PBEsol gives La6Ce3N10 (C2/m) a net spin moment of 0.0 μB/atom.
r2SCAN gives Ac₂IrO₆ (P2₁/c, No. 14) a net spin moment of 0.0 μB/atom.
r2SCAN gives Ta4MoS8 (P63/mmc) a net spin moment of 0.0 μB/atom.
r2SCAN+rVV10 gives K₂ScTe₄U (P2/m, No. 10) a net spin moment of 0.0 μB/atom.
r2SCAN+U+rVV10 predicts that AgBr₆MnNa (P312, No. 149) has a net spin moment of 0.0 μB/atom.
r2SCAN+rVV10 gives FLa₃N₄Ru (I4/mcm, No. 140) a net spin moment of 0.0 μB/atom.
BLYP predicts that Co₂NiRu (Cm, No. 8) (shear strain of +1.5% between the [100] and [010] directions) has a net spin moment of 0.7 μB/atom.
HISS predicts that the (100) facet of F₈NiPd₂ (C2/m, No. 12) (8.9 Å thick) (remark: not the ground state; doubtful) has a net spin moment of 0.2 μB/atom.
r2SCAN+U+rVV10 predicts that MnS2O6F2 (P-3) has a net spin moment of 0.0 μB/atom.
r2SCAN gives NiPd₃ (Cmcm, No. 63) a net spin moment of 0.5 μB/atom.
r2SCAN predicts that CuFe₄Ta₅ (P4/mmm, No. 123) (keeping the Hf₅Fe₄Cu lattice) has a net spin moment of 0.4 μB/atom.
r2SCAN predicts that FeCo2 (Cmcm) has a net spin moment of 2.2 μB/atom.